Simulation summary

## Ba2InNbO6 (Fm-3m), Mg on In's site
r2SCAN with HSE06 band edges results
unpaired electrons (charge +2): 1
unpaired electrons (charge +1): 0.00
unpaired electrons (charge -1): 0.00

## NiCr3S6O24 (R3, #146)
r2SCAN+U results
gap slope with pressure: 26.3 meV/GPa
calculated gap slope with log volume: -1.59 eV
calculated least direct gap slope with log volume: -1.93 eV
log moment slope with log volume: 0.22
hydrostatic bulk modulus: 60.5 GPa

## α-Zn3P2
r2SCAN+D4 results
lattice constant a: 7.995 Å
lattice constant c: 11.284 Å
experiment: a = 8.11, c = 11.47 Å (Zn3P2 type)

## c-Si, substitutional S dopant
r2SCAN with HSE06 band edges results
remark: further charges may be stable
zero phonon line (electron capture at charge +2): 0.76 eV
relaxation energy (electron capture at charge +2): 0.09 eV
mean phonon energy (electron capture at charge +2): 41 meV
lower bound on the Huang Rhys factor (electron capture at charge +2): 2.3
classical barrier to nonradiative capture (electron capture at charge +2): 1.17 eV
emission peak if radiative (electron capture at charge +2): 0.67 eV

## AlZn2NO2 (Cmc2_1, #36), Pb incorporated on the Al sublattice, 1/6 substitution
r2SCAN results
lattice constant a: 9.630 Å
lattice constant b: 5.570 Å
lattice constant c: 5.242 Å
mean distance from the doped site to its 4 nearest neighbours: 2.210 Å
change in volume per atom: 3.920 %

## Au7GeBi2 (P-4m2, #115)
r2SCAN results
field gradient Vzz (Ge): 3.16 ×10²¹ V/m²
field gradient's asymmetry (Ge): 0.00
quadrupole coupling size (Ge): 15.0 MHz
highest NQR line (Ge): 2.50 MHz
field gradient Vzz (Bi): -13.0 ×10²¹ V/m²
field gradient's asymmetry (Bi): 0.29

## BiSbTe3 (R3m, #160), Sb vacancy
HSE06 results
remark: further charges may be stable
transition level above valence band (+1/-3): 0.10 eV
transition level below conduction band (+1/-3): 0.54 eV

## ZnRh6As4 (P-6m2, #187)
r2SCAN results
nearest neighbours (Rh–As): 2.37 Å
nearest neighbours (Rh–Zn): 2.91 Å

## ULi3O4 (P2/c, #13)
HSE06 results
largest spin moment on one atom: 0.844 μB

## Y3Ga5SiO14 (P3)
r2SCAN results
nearest neighbours (Si–O): 1.62 Å
nearest neighbours (Ga–O): 1.79 Å
nearest neighbours (Y–O): 2.20 Å

## Zn2Mg3La (C2/m, #12)
r2SCAN results
colour CIELAB (L*): 84
colour CIELAB (a*): -2
colour CIELAB (b*): 6
colour CIELAB (C*): 6

## In3AlSb2As2 (R3m)
r2SCAN results
remark: without LO-TO splitting
top optical phonon: 347 cm-1